First-principles data

When Ga2(HPO3)3 (P63/m) (at 600 K) is calculated with r²SCAN, the heat-carrier mean free path (median) is 10 nm, the v_median of heat-carrying phonons is 2.7 km/s and the median τph (heat carriers) is 3.2 ps.
We ran r²SCAN on SnMgP₂ (I-42d) (at a temperature of 600 K) and found that its heat-carrier mean free path (median) is 110 nm, its v_median of heat-carrying phonons is 2.6 km/s and its median τph (heat carriers) is 37 ps.